Calculated properties

* BaTiAs2O8 [No. 12]: GW (G0W0 from HSE06) calculated energy band gap 5.65 eV